At the r2SCAN+D3(BJ) level, C4H8N2S2 in C2/c (P = 4 GPa) (remark: doubtful) shows a directional harmonic mean hole mass ⟨1/m_h*⟩⁻¹ of 2.893 m_e.
At the PBEsol level, Zn2CdMgS4 in I-42m (+2.25% biaxial (001) strain at constant perpendicular cell length) shows a directional harmonic mean hole mass ⟨1/m_h*⟩⁻¹ of 0.420 m_e, a strain energy E_s of 8.556 meV atom⁻¹ and an avg. in-plane stress (+ = tension) of 2.942 GPa.
According to r2SCAN, Zn2Cd2MgO5 in C2221 (remark: doubtful) has a directional harmonic mean hole mass ⟨1/m_h*⟩⁻¹ of 1.757 m_e.
At the mTASK level, TiMgN2 in R-3m shows a directional harmonic mean hole mass ⟨1/m_h*⟩⁻¹ of 0.387 m_e.
At the LDA level, SrMg5Se5S in Cm shows a directional harmonic mean hole mass ⟨1/m_h*⟩⁻¹ of 0.397 m_e.
According to r2SCAN+rVV10, CrTeBr in C2/m has a directional harmonic mean hole mass ⟨1/m_h*⟩⁻¹ of 0.587 m_e and a max. atomic spin moment m_s of 3.290 μB.
According to OFR2, Sr2NaKCl6 in R3 (remark: doubtful) has a directional harmonic mean hole mass ⟨1/m_h*⟩⁻¹ of 2.483 m_e.
At the rVV10 level, C8H8BrNSe2 in P21 (P = 2 GPa) (remark: doubtful) shows a directional harmonic mean hole mass ⟨1/m_h*⟩⁻¹ of 2.248 m_e.
According to LDA, AuAlS2 in P42/m (remark: doubtful) has a directional harmonic mean hole mass ⟨1/m_h*⟩⁻¹ of 1.422 m_e.
At the TASK level, RbCs2P in Fm-3m shows a directional harmonic mean hole mass ⟨1/m_h*⟩⁻¹ of 1.278 m_e.
According to HSE06, Sn3Rh2IrMn3Ti3 in Imm2 has a directional harmonic mean hole mass ⟨1/m_h*⟩⁻¹ of 0.388 m_e and a mixing energy relative to TiMnRhSn and TiMnIrSn in the F-43m structure of -0.389 meV atom⁻¹.
At the mTASK level, post-aragonite calcium carbonate (remark: doubtful) shows a directional harmonic mean hole mass ⟨1/m_h*⟩⁻¹ of 1.493 m_e.
At the PBEsol level, rock-salt sodium chloride (biaxially strained by +0.75% in the (110) plane) shows a directional harmonic mean hole mass ⟨1/m_h*⟩⁻¹ of 1.340 m_e, a strain energy E_s of 0.371 meV atom⁻¹ and an avg. in-plane stress (+ = tension) of 0.363 GPa.
According to rev-vdW-DF2, MoCu2Te4 in I-42m (remark: doubtful: the gap is so narrow that the bands may be inverted) has a directional harmonic mean hole mass ⟨1/m_h*⟩⁻¹ of 0.374 m_e.
At the EV93 level, CdAl2O4 in R3m shows a directional harmonic mean hole mass ⟨1/m_h*⟩⁻¹ of 4.745 m_e.
According to HSE06, ZnCu2I3Cl in Cm has a directional harmonic mean hole mass ⟨1/m_h*⟩⁻¹ of 0.734 m_e and a mixing energy relative to Cu2ZnI4 and Cu2ZnCl4 in the P-42m structure of 12.15 meV atom⁻¹.
At the r2SCAN level, VSrP2O8 in C2/m (remark: doubtful) shows a directional harmonic mean hole mass ⟨1/m_h*⟩⁻¹ of 3.213 m_e.
At the AM05 level, Cs2SeN2 in R-3m shows a directional harmonic mean hole mass ⟨1/m_h*⟩⁻¹ of 1.554 m_e, a VRH shear modulus G of 8.16 GPa, a Young's modulus (Voigt–Reuss–Hill average) of 20.49 GPa, an elastic modulus C11 of 23.13 GPa and an elastic modulus C12 of 9.84 GPa.
At the PBEsol level, davemaoite (calcium metasilicate) in Pm-3m shows a directional harmonic mean hole mass ⟨1/m_h*⟩⁻¹ of 0.867 m_e.
According to mBEEF, monoclinic benzene (C6H6) (P = 0.5 GPa) (remark: doubtful) has a directional harmonic mean hole mass ⟨1/m_h*⟩⁻¹ of 2.710 m_e.
According to r2SCAN, ScNaSSe in R3m (remark: doubtful) has a directional harmonic mean hole mass ⟨1/m_h*⟩⁻¹ of 0.483 m_e.
According to MS2, Cu3LiNaKP2 in R3m has a directional harmonic mean hole mass ⟨1/m_h*⟩⁻¹ of 0.231 m_e.
At the WC level, NaAlS2 in R-3m (remark: doubtful) shows a directional harmonic mean hole mass ⟨1/m_h*⟩⁻¹ of 0.745 m_e.
According to rVV10, C2Cl4N3P in Cmcm (P = 0.5 GPa) has a directional harmonic mean hole mass ⟨1/m_h*⟩⁻¹ of 1.607 m_e.
At the TASK level, CuAuK2Te2 in C2/m shows a directional harmonic mean hole mass ⟨1/m_h*⟩⁻¹ of 0.439 m_e.
At the PBEsol level, PbSnCaSrTe4 in P2/m (uniaxial [010] strain of +2%) shows a directional harmonic mean hole mass ⟨1/m_h*⟩⁻¹ of 0.268 m_e, a strain energy E_s of 1.749 meV atom⁻¹ and a stress along the uniaxial loading direction (positive for tension) of 0.851 GPa.
At the PBEsol level, Cu2ZnGeS4 in Ama2 shows a directional harmonic mean hole mass ⟨1/m_h*⟩⁻¹ of 0.266 m_e.
At the PBEsol level, InCaSrNaBr6 in R3 shows a directional harmonic mean hole mass ⟨1/m_h*⟩⁻¹ of 3.278 m_e, a VRH shear modulus G of 5.88 GPa, a Young's modulus (Voigt–Reuss–Hill average) of 16.12 GPa, an elastic modulus C11 of 29.08 GPa and an elastic modulus C12 of 18.76 GPa.
According to optB88-vdW+U, Ca2Zn2SO3 in Pmm2 has a directional harmonic mean hole mass ⟨1/m_h*⟩⁻¹ of 0.538 m_e.
According to r2SCAN+D3(BJ), Na2SbO3F in I4mm has a directional harmonic mean hole mass ⟨1/m_h*⟩⁻¹ of 1.336 m_e.
At the MGGAC level, Cd2HgMgSe4 in I-4 (1/1 SL) shows a directional harmonic mean hole mass ⟨1/m_h*⟩⁻¹ of 0.389 m_e.
According to r2SCAN, Hf2CaSrO6 in Pmc21 (remark: doubtful: two programs disagree under PBEsol) has a directional harmonic mean hole mass ⟨1/m_h*⟩⁻¹ of 0.954 m_e.